First-principles data

Calculations on RuPdAs4 in Fdd2, No. 43 with DFT (PBEsol) yield a total spin moment per formula unit of 0.00 μB.
With r2SCAN meta-GGA, we obtain for CsSc4Zr3N8 in R-3m, No. 166 a magnetic moment of 0.00 μB per formula unit.
Calculations on Ca3BeV12O32 in Cm, No. 8 with HSE06 hybrid DFT (remark: the magnetic order is undecided) yield a net magnetic moment of 4.00 μB per formula unit.
With r2SCAN meta-GGA, we obtain for Ti6C2N in P4_2/mnm, No. 136 a net moment per formula unit of 0.00 μB.
With r2SCAN meta-GGA, we obtain for RbLa2PaO6 in P-3m1 a magnetic moment per formula unit of 0.00 μB.
Calculations on Hf6OsSb2 in P-62m, No. 189 with r2SCAN meta-GGA yield a magnetic moment of 0.00 μB per formula unit.
Calculations on MgV6O5F19 in P1, No. 1 with r2SCAN+U+rVV10 yield a net magnetic moment of 0.00 μB per formula unit.
Calculations on RuCo7 in P-6m2, No. 187 with r2SCAN meta-GGA (remark: another spin order may be lower) yield a net magnetisation of 13.33 μB per formula unit.